Computed values

rSCAN gives hexagonal bismuth [P63/mmc] a DOS within ~0.4 eV of EF of 0.592 states/eV per atom.